Simulation summary

- FrOsF₆ (No. 148): SCAN+rVV10 cell volume (hexagonal axes) 416.3 Å³, number of atoms in the cell 24
- Cd₂Si₂P₃As (No. 5): PET-MAD-S 1.6 (machine-learned potential) cell volume 350.0 Å³, number of formula units Z 2, volume per atom 21.88 Å³
- Nb₇C₂ (No. 139): DFT (r2SCAN) cell volume (18 atoms) 274.9 Å³
- GdZrO₄ (No. 2): DFT (r2SCAN) cell volume 994.3 Å³, number of formula units Z 12
- RbCu2TaSe4 (Ama2): r2SCAN+rVV10 cell volume (32 atoms) 833.6 Å³
- Li₃Sr₃P₂Sb (No. 189): PET-OMAD-S (machine-learned potential) cell volume 208.1 Å³, number of formula units Z 1
- Mn₈PdSi₁₅O₄₀ (No. 2): r2SCAN+U cell volume 631.0 Å³, number of atoms in the cell 64, volume per atom 9.860 Å³
- AuTePSe (No. 160): SCAN+rVV10 cell volume (hexagonal axes) 308.8 Å³, number of formula units Z 3